First-principles data

r2SCAN+D3 gives amorphous Ge14Si20Sb10Se10.1S45.9 (remark: a learned potential made the glass) a formation energy of -0.395 eV/atom.
HSE06 hybrid DFT predicts that Ti3Se5 in P-1, triclinic has a calculated least direct gap of 0.48 eV.
DFT (PBEsol) predicts that PdP2O6 in Pmna, orthorhombic ([100] axis strained uniaxially by -1.5%) (remark: without LO-TO splitting) has a highest zone-center phonon frequency of 1180 cm-1.
HSE06 hybrid DFT gives InCl3 in C2/m, monoclinic a formation energy of -1.25 eV/atom. As measured, it has a formation enthalpy of -128.4 kcal/mol (298 K).
HSE06 + spin-orbit coupling predicts that the Al0.0625Ga0.9375As0.5P0.375Sb0.125/Al0.375Ga0.625As0.8125Sb0.1875 interface, (001) orientation, at the in-plane lattice constant of GaAs has an electron barrier from the first layer into the second of 0.0720 eV, a hole barrier from the first layer into the second of -0.101 eV, a calculated first layer's gap of 1.52 eV and a calculated second layer's gap of 1.49 eV.
r2SCAN meta-GGA predicts that ZnIn3 in P4/mmm, tetragonal has a states at the Fermi level per eV per atom of its element (Zn 3d) of 0.007, a states at the Fermi level per eV per atom of its element (In 5s) of 0.12 and a states at the Fermi level per eV per atom of its element (In 5p) of 0.29.
r2SCAN meta-GGA predicts that Sr2Pd3Ga4Ge in P-4m2, tetragonal has a volume of 20.1 Å³/atom.
r2SCAN meta-GGA gives Co10SiGe in C2/m a net magnetic moment of 1.39 μB/atom.